Computed values

Calculations on monoclinic Ta2MoTe6 (space group Cm, monoclinic) with r2SCAN+rVV10 yield a magnitude of m_s(Mo) with SOC of 0.58 μ_B. With r2SCAN meta-GGA, we obtain for tetragonal VPt5Ge (space group P4/mmm, tetragonal) a magnitude of m_s(V) with SOC of 1.51 μ_B and a net μ_spin (SOC) of 1.40 μB per formula unit. With r2SCAN meta-GGA, we obtain for tetragonal Sc12HfIn3 (space group P4/mmm, tetragonal) a magnitude of m_s(Hf) with SOC of 0.18 μ_B and a net μ_spin (SOC) of 5.57 μB per formula unit. With r2SCAN+rVV10, we obtain for rhombohedral K4NaPa3Se8 (space group R-3m, rhombohedral) a magnitude of m_s(Pa) with SOC of 1.02 μ_B and a net μ_spin (SOC) of 3.75 μB per formula unit. Calculations on monoclinic SrCoPaO5 (space group C2/c, monoclinic) with r2SCAN+U yield a magnitude of m_s(Co) with SOC of 2.85 μ_B. With r2SCAN meta-GGA, we obtain for tetragonal Rb2KNpF8 (space group I-4m2, tetragonal) a magnitude of m_s(Np) with SOC of 1.68 μ_B and a net μ_spin (SOC) of 1.88 μB per formula unit. Calculations on NiPd4Pt (space group C2/m) with r2SCAN meta-GGA yield a magnitude of m_s(Ni) with SOC of 1.25 μ_B, a magnitude of m_s(Pd) with SOC of 0.31 μ_B, a magnitude of m_s(Pt) with SOC of 0.31 μ_B and a net μ_spin (SOC) of 2.66 μB per formula unit. Calculations on monoclinic Rb2Ce2US6 (space group C2/m, monoclinic) with r2SCAN+rVV10 yield a magnitude of m_s(Ce) with SOC of 0.97 μ_B and a magnitude of m_s(U) with SOC of 1.77 μ_B. Calculations on Pd4Pt5 (space group Immm) with r2SCAN meta-GGA yield a magnitude of m_s(Pd) with SOC of 0.12 μ_B, a magnitude of m_s(Pt) with SOC of 0.10 μ_B and a net μ_spin (SOC) of 0.96 μB per formula unit. Calculations on PdCrTe4 (space group P2/m) with r2SCAN+rVV10 yield a magnitude of m_s(Cr) with SOC of 3.04 μ_B. Calculations on Ni4AuGa (space group C2/m) with r2SCAN meta-GGA yield a magnitude of m_s(Ni) with SOC of 0.37 μ_B and a net μ_spin (SOC) of 1.36 μB per formula unit. With r2SCAN meta-GGA, we obtain for tetragonal V5W2Cr (space group I4/mmm, tetragonal) a magnitude of m_s(Cr) with SOC of 1.41 μ_B. With r2SCAN meta-GGA, we obtain for CrPd6Au5 (space group Immm) a magnitude of m_s(Cr) with SOC of 3.47 μ_B. Calculations on tetragonal NiPt4Zn3 (space group I4/mmm, tetragonal) with r2SCAN meta-GGA yield a magnitude of m_s(Ni) with SOC of 0.98 μ_B. With r2SCAN+U, we obtain for monoclinic BiMnO(PO4) (space group P2_1/c, monoclinic) a magnitude of m_s(Mn) with SOC of 4.20 μ_B. Calculations on monoclinic CsWOBr4 (space group C2, monoclinic) with r2SCAN+U+rVV10 yield a magnitude of m_s(W) with SOC of 0.34 μ_B. Calculations on monoclinic Tl3Ca2USe6 (space group C2/m, monoclinic) with r2SCAN+rVV10 yield a magnitude of m_s(U) with SOC of 1.24 μ_B. Calculations on triclinic Ca2AgWO6 (space group P1, triclinic) with r2SCAN meta-GGA yield a magnitude of m_s(Ag) with SOC of 0.40 μ_B. With r2SCAN+rVV10, we obtain for rhombohedral Na3Bi3US8 (space group R-3m, rhombohedral) a magnitude of m_s(U) with SOC of 1.76 μ_B. Calculations on monoclinic TlCaMnCl5 (space group C2/c, monoclinic) with r2SCAN+U+rVV10 yield a magnitude of m_s(Mn) with SOC of 4.35 μ_B. With r2SCAN meta-GGA, we obtain for tetragonal V5W4Mn (space group P4/mmm, tetragonal) a magnitude of m_s(Mn) with SOC of 2.80 μ_B and a net μ_spin (SOC) of 0.40 μB per formula unit. With r2SCAN meta-GGA, we obtain for tetragonal HfMn2Ge2 (space group I4/mmm, tetragonal) a magnitude of m_s(Mn) with SOC of 2.62 μ_B and a net μ_spin (SOC) of 4.94 μB per formula unit. With r2SCAN+U, we obtain for monoclinic NaUO2F2 (space group P2_1/c, monoclinic) a magnitude of m_s(U) with SOC of 0.84 μ_B. With r2SCAN meta-GGA, we obtain for tetragonal UAu2Sn (space group I4/mmm, tetragonal) a magnitude of m_s(U) with SOC of 2.31 μ_B. With r2SCAN meta-GGA, we obtain for monoclinic Ta2MoO6 (space group C2/m, monoclinic) a magnitude of m_s(Mo) with SOC of 1.59 μ_B. Calculations on tetragonal Ti4MoTe4 (space group I4/m, tetragonal) with r2SCAN meta-GGA yield a magnitude of m_s(Ti) with SOC of 0.83 μ_B. With r2SCAN meta-GGA, we obtain for tetragonal HfZr4Co5 (space group P4/mmm, tetragonal) a magnitude of m_s(Hf) with SOC of 0.20 μ_B, a magnitude of m_s(Zr) with SOC of 0.22 μ_B, a magnitude of m_s(Co) with SOC of 1.49 μ_B and a net μ_spin (SOC) of 4.85 μB per formula unit. Calculations on monoclinic Ba2ThRuO6 (space group C2/m, monoclinic) with r2SCAN meta-GGA yield a magnitude of m_s(Ru) with SOC of 1.12 μ_B. Calculations on monoclinic AlVW2O8 (space group P2/c, monoclinic) with r2SCAN+U yield a magnitude of m_s(V) with SOC of 1.57 μ_B and a magnitude of m_s(W) with SOC of 0.39 μ_B. With r2SCAN meta-GGA, we obtain for hexagonal TaVB4 (space group P6/mmm, hexagonal) a magnitude of m_s(V) with SOC of 0.60 μ_B. With r2SCAN+rVV10, we obtain for BiUSe4 (space group C2/m) a magnitude of m_s(U) with SOC of 1.23 μ_B. With r2SCAN+rVV10, we obtain for HgMnGa4Se8 (space group C2) a magnitude of m_s(Mn) with SOC of 4.29 μ_B.